Calculated properties

Crystal  Symmetry  Case  Method  CBM depth below vacuum [eV]
MgCr2O4  Fd-3m  (110) surface, ending in half a plane of O over half a plane of Cr, half a plane of O and MgCrO2, from the bulk band edges  r2SCAN+U  2.61
BaAl2Se4 (001)  Cccm  outermost layer half a plane of Ba, subsurface Se, from the bulk band edges  r2SCAN+rVV10  0.96